Computed values

Calculations on monoclinic TlPb2TaO6 in C2/m, No. 12 with DFT (r2SCAN) yield an atomic volume of 14.3 Å³/atom.
With DFT (r2SCAN), we obtain for trigonal La2TeS2 in P-3m1, No. 164 an atomic volume of 30.5 Å³/atom.
Calculations on trigonal RuTi2O6 in P312, No. 149 with SevenNet-l3i5 (machine-learned potential) yield an atomic volume of 10.5 Å³/atom.
Calculations on tetragonal ZrFePt2 in P4/mmm, No. 123 with DFT (r2SCAN) yield an atomic volume of 15.7 Å³/atom.